DFT results

| Crystal | Space group | Case | Theory | Remark | Formation energy with Fermi level in mid gap [eV] |
|---|---|---|---|---|---|
| Cd3BeSe4 | P-43m | interstitial H, in the growth that favours it most | r2SCAN+rVV10 with HSE06 band edges | - | 1.62 |
| pentabismuth heptaoxide nitrate (Bi₅O₇(NO₃)) | #14 | native oxygen interstitial, in equilibrium with the competing phases the host would decompose into | r2SCAN with HSE06 band edges | further charges may be stable | 0.44 |
| HgZn₂Te₃ | #9 | aluminum substituting for zinc, Wyckoff position 4a at (0.0, 0.42, 0.0), chemical potentials most favourable to the defect | r2SCAN+rVV10 with HSE06 band edges | - | 0.25 |
| orthorhombic BaSi2 | Pnma | Al on Si's site, site 4c at 0.41 0.25 0.59, in the growth that favours it most | r2SCAN with HSE06 band edges | - | 0.94 |
| Sr₂Ge₂Se₅ | #14 | germanium monovacancy, 4e site at (0.49, 0.02, 0.69), most favorable growth conditions for the defect | r2SCAN+rVV10 with HSE06 band edges | further charges may be stable | 1.66 |
| BaRh2Si9 | C2/c | Rh vacancy, site 4e at 0 0.57 0.25, in the growth that favours it most | r2SCAN with HSE06 band edges | further charges may be stable | 2.97 |
| chalcopyrite silver aluminum diselenide | - | bromine substituting for selenium, at the allowed chemical potentials that minimize its formation energy | r2SCAN with HSE06 band edges | further charges may be stable | 0.87 |
| RbSbS₂ | #2 | native rubidium interstitial, at the allowed chemical potentials that minimize its formation energy | r2SCAN+rVV10 with HSE06 band edges | further charges may be stable | 2.24 |
| dibarium germanate (Ba₂GeO₄) | #14 | holmium substituting for barium, 4e site at (0.04, -0.0, 0.3), most favorable growth conditions for the defect | r2SCAN with HSE06 band edges | - | 0.08 |
| yttrium cyanamide (Y₂(CN₂)₃) | #167 | hafnium substituting for yttrium, in equilibrium with the competing phases the host would decompose into | r2SCAN with HSE06 band edges | - | 1.22 |
| AgCd2InS4 | I-42m | Cd on Ag's site, in the growth that favours it most | r2SCAN+rVV10 with HSE06 band edges | - | 0.09 |
| tetragonal silicon(IV) sulfide | #122 | silicon monovacancy, at the allowed chemical potentials that minimize its formation energy | r2SCAN with HSE06 band edges | further charges may be stable | 2.27 |
| Sr₄AlNbO₈ | #14 | hydrogen in an interstitial position, at the allowed chemical potentials that minimize its formation energy | r2SCAN with HSE06 band edges | - | 0.18 |
| B-type scandium(III) oxide | #12 | chlorine substituting for oxygen, Wyckoff position 2a at (0, 0, 0), chemical potentials most favourable to the defect | r2SCAN with HSE06 band edges | further charges may be stable | 0.28 |
| Ti₂Rh₂SbAs | #6 | germanium substituting for arsenic, Wyckoff position 1a at (0.25, 0, 0.24), chemical potentials most favourable to the defect | r2SCAN with HSE06 band edges | - | -0.24 |
| P-phase copper(I) tetrathiomolybdate | - | native copper interstitial, at the allowed chemical potentials that minimize its formation energy | r2SCAN+rVV10 with HSE06 band edges | - | 0.31 |
| Zn₂BeO₃ | #44 | vanadium substituting for zinc, at the allowed chemical potentials that minimize its formation energy | r2SCAN with HSE06 band edges | further charges may be stable | 0.08 |
| MgPSeS₂ | #12 | arsenic substituting for sulfur, at the allowed chemical potentials that minimize its formation energy | r2SCAN+rVV10 with HSE06 band edges | - | 1.61 |
| Ge₇Si₂₅ | #1 | antimony substituting for germanium, Wyckoff position 1a at (1.0, 0.99, 0.25), chemical potentials most favourable to the defect | r2SCAN with HSE06 band edges | - | 0.70 |
| PtSnSe | #29 | nitrogen substituting for selenium, at the allowed chemical potentials that minimize its formation energy | r2SCAN with HSE06 band edges | - | 4.30 |
| Bi2MgO4 | C2/m | O vacancy, site 4i at 0.38 0 0.55, in the growth that favours it most | r2SCAN with HSE06 band edges | further charges may be stable | 0.10 |
| ZrGeTe4 | Cmc21 | Sb on Te's site, site 4a at 0 0.48 0.47, in the growth that favours it most | r2SCAN+rVV10 with HSE06 band edges | - | 0.61 |
| Sr₃BN₃ | #123 | lithium substituting for strontium, 2h site at (0.5, 0.5, 0.29), under the most favorable growth conditions for the defect | r2SCAN with HSE06 band edges | further charges may be stable | 1.04 |
| Rb2Sb2Se3S | P1 | Se vacancy, site 1a at 0.93 0.46 0.93, in the growth that favours it most | r2SCAN+rVV10 with HSE06 band edges | further charges may be stable | 0.94 |